r2SCAN run on Ag5CaY4 in P4/mmm, tetragonal finished: colour CIELAB (L*) = 71, colour CIELAB (a*) = 10, colour CIELAB (b*) = 8, colour CIELAB (C*) = 13